Calculated properties

| crystal | symmetry | functional | result |
|---|---|---|---|
| CrZn2F6 | P21/c, monoclinic | r²SCAN+U | effective valence band density of states (300 K) 1.4e+21 cm⁻³; splitting between the top valence band and the next same-spin band 0.00 eV |
| Zr6ON2 | Pnnm, orthorhombic | DFT-r2SCAN | Zr 4d contribution to N(E_F) in states per eV per Zr atom 0.86; O 2p contribution to N(E_F) in states per eV per O atom 0.10; N 2p contribution to N(E_F) in states per eV per N atom 0.13 |